DFT results

According to rev-vdW-DF2, trigonal ReS4Sn (P3m1, trigonal) (remark: another spin order may be lower) has a magnetic moment per formula unit of 0.82 μB. At the DFT-r2SCAN level, triclinic MoZr4 (P-1, triclinic) shows a magnetic moment of 0.00 μB per formula unit. At the DFT-r2SCAN level, CoO2 (P42/mnm) shows a net magnetic moment per formula unit of 1.00 μB. At the DFT-r2SCAN level, tetragonal Lu2ScTl3 (P4/mmm, tetragonal) shows a total spin moment of 0.00 μB per formula unit. At the DFT-HSE06 level, Na3Sr2TaO6 (C2/m) shows a total magnetic moment of 0.00 μB per formula unit. According to DFT-PBE, CsLi2Cl3 (I4/mmm) has a net magnetic moment of 0.00 μB per formula unit. According to DFT-HSE06, RbAg2Cl3 (Immm) has a magnetic moment per formula unit of 0.00 μB. According to DFT-r2SCAN, rhombohedral O2Ti3 (R-3m, rhombohedral) has a total magnetic moment of 0.00 μB per formula unit. At the PBE+D3(BJ) level, monoclinic S2Se4Ti2V (C2/m, monoclinic) (remark: another spin order may be lower) shows a magnetic moment of 1.10 μB per formula unit. According to r2SCAN+rVV10, rhombohedral BiLiTe2 (R-3m, rhombohedral) has a total spin moment of 0.00 μB/formula unit. According to r2SCAN+rVV10, LiInP2Se6 (P-31c) has a net moment per formula unit of 0.00 μB. According to DFT-PBEsol, cubic TiVZn4 (F-43m, cubic) (remark: not the ground state) has a net moment per formula unit of 1.91 μB.